DFT results

Nb2TaSi2 (space group P4/mbm); r²SCAN+SOC; unit cell volume 157.6 Å³; number of formula units Z 2
Ti2Mg3O7 (space group Cmc21); DFT (PBEsol); unit cell volume 482.2 Å³; number of atoms in the cell 48